Simulation summary

Q: What does band alignment in G0W0 (on r²SCAN's bands) give for SnIrSe(001) surface [P2_1/c, no. 14] (remark: about 0.4 eV more on a face of like energy)?
A: The limiting energy barrier from InP calculated with one-shot GW is -0.72 eV.